Simulation summary

Mg2Hg2Zn3CdS8 (space group Pm) by optB88-vdW (remark: doubtful: it includes the strain energy of another functional's geometry) => ΔH_f -0.88 eV atom⁻¹
K3AgPu2Se6 (space group C2/m) by r2SCAN+rVV10 => principal EFG component V_zz at the Ag site 1.94 ×10²¹ V/m², Ag-site field-gradient asymmetry parameter 0.16
delafossite copper aluminum dioxide (space group R-3m) by hybrid DFT (HSE06) => calculated VBM–CBM gap 3.49 eV
Au8Zn (space group Immm) by DFT (r2SCAN) => 5d orbital population per Au atom (occupied states) 9.8, gold 5d band centre (filled states only, Fermi level at zero) -4.49 eV, 3d orbital population per Zn atom (occupied states) 10, zinc 3d band centre (filled states only, Fermi level at zero) -7.80 eV
Ac4O2S3F2 (space group P-3m1) by hybrid DFT (HSE06) => calculated E_g (direct) 3.94 eV, calculated E_g (with SOC) 3.79 eV, calculated minimum direct band gap with spin-orbit coupling 3.83 eV
LaSeF (lanthanum fluoroselenide) (space group P-6m2) by r2SCAN with spin–orbit coupling => thermoelectric power of the undoped crystal at 900 K -412 uV/K
Sc3YO (space group Pm-3m), at a pressure of 0.5 GPa by DFT (r2SCAN) (remark: without LO-TO splitting) => ω_max(Γ) 245 cm-1
Li4PoTe (space group P4/mmm) by vdW-DF-cx => mean atomic volume 24.7 Å³/atom
C7H6Cl2N4 (space group P21/c), sulfur-on-chlorine substitution, Wyck. 4e, frac. coords [0.39, 0.1, 0.78] by r2SCAN+rVV10 with HSE06 band edges => zero-phonon line for hole capture in charge state -1 2.19 eV, Franck–Condon shift for hole capture at charge -1 0.18 eV, ⟨ħω⟩ (h⁺ capture, initial q = -1) 97 meV, classical NMP hole-capture barrier (initial charge state -1) 5.51 eV, peak emission energy E_em for hole capture at charge -1 (if radiative) 2.01 eV, FWHM at 300 K of the luminescence from hole capture by a centre of charge -1 0.32 eV
LaAl0.25Sc0.75O3/BiScO3 on BiScO3(001) by a dielectric-dependent hybrid with spin–orbit coupling (remark: this method failed a lab check: barrier for electrons) => conduction-band offset (BiScO3 minus LaAl0.25Sc0.75O3) -1.901 eV
Sc4AsSe3 (space group Cmmm) by DFT (r2SCAN) => elastic constant C11 150 GPa, elastic constant C12 29.2 GPa, elastic constant C13 79.3 GPa, elastic constant C22 196 GPa, elastic constant C23 31.3 GPa, elastic constant C33 151 GPa
Cd6TiO8 (space group Fm-3m), at a pressure of 2 GPa by MACE-MPA-0 (machine-learned potential) => mean atomic volume 13.8 Å³/atom